Calculated properties

Bi₃Al₅O₁₂ (#230)
functional: r²SCAN
energy of the self-trapped hole level above the valence band maximum: 0.98 eV
EST (hole): 0.303 eV